PBEsol predicts that V3Ta5 in P4/mmm (+1% biaxial strain in the (001) plane) has a D(E) averaged from about 0.2 eV below to about 0.2 eV above EF of 1.580 states/eV per atom and an average in-plane stress (tensile positive) of 2.771 GPa. r²SCAN gives ZrFe4Au in F-43m (-1.5% biaxial strain in the (001) plane, other dimensions held) a D(E) averaged from about 0.2 eV below to about 0.2 eV above EF of 0.413 states/eV per atom, a spin polarization near the Fermi level of -16.85 %, a maximum site-projected spin moment of 2.607 μ_B, an energy relative to the unstrained structure of 7.325 meV per atom and an average in-plane stress (tensile positive) of -5.903 GPa. PBEsol predicts that YbPt5 in Cm (+1% biaxial strain in the (001) plane) (remark: doubtful: the average over energy may be far from the value at the Fermi level itself, and can even change the other way) has a D(E) averaged from about 0.2 eV below to about 0.2 eV above EF of 3.167 states/eV per atom. PBEsol predicts that Fe3Pt2Pd3 in No. 115 (with the lattice vectors of Fe3Pt2Ni3) has a D(E) averaged from about 0.2 eV below to about 0.2 eV above EF of 0.939 states/eV per atom, a spin polarization near the Fermi level of -24.99 % and a maximum site-projected spin moment of 2.692 μ_B.